{"compound": "Na4CoO4", "space_group": "P-1", "method": "HSE06", "calculated energy band gap [eV]": 3.24}
{"compound": "NaSnAlF6", "space_group": "P1", "method": "AM05", "calculated energy band gap [eV]": 4.50}
{"compound": "In2Ga3PAs4", "space_group": "R3m", "method": "HSEsol", "calculated energy band gap [eV]": 0.85}
{"compound": "Sm16WZn7Sb32", "space_group": "I-42m", "method": "r²SCAN+rVV10", "remark": "4f levels left out", "calculated energy band gap [eV]": 0.00}
{"compound": "K2NaIrF6", "space_group": "Fm-3m", "method": "r²SCAN", "calculated energy band gap [eV]": 2.99}
{"compound": "NbWB2", "space_group": "Amm2", "method": "r²SCAN", "calculated energy band gap [eV]": 0.00}
{"compound": "Hf3Se4Te2", "space_group": "C2/m", "system": "under 1.5 GPa pressure", "method": "rev-vdW-DF2", "calculated energy band gap [eV]": 0.00}
{"compound": "MgAg2Ga3", "space_group": "Cmmm", "method": "r²SCAN", "calculated energy band gap [eV]": 0.00}
{"compound": "MnCrS4", "space_group": "P2/m", "method": "HSE06", "calculated energy band gap [eV]": 0.00}
{"compound": "AgAlSnS4", "space_group": "I-4", "method": "DD-r²SCANH with spin-orbit coupling", "calculated energy band gap [eV]": 3.22}
{"compound": "AgAuF7", "space_group": "Pnma", "method": "r²SCAN", "calculated energy band gap [eV]": 0.95}
{"compound": "fluorite ZrO2", "method": "rVV10", "calculated energy band gap [eV]": 3.28, "measured": "band gap = 5.8 eV (cubic fluorite, indirect)"}